## PdIBr [R3̄, rhombohedral]
r2SCAN results
formation energy: -0.31 eV per atom